DFT results

With GFN1-xTB (tight binding), we obtain for Ge (Ia-3) a unit-cell volume of 361.1 Å³ and a number of atoms in the cell of 16.
With r²SCAN, we obtain for La8Zn2Ga (C2/m) a unit-cell volume of 679.1 Å³ and a number of atoms in the cell of 22.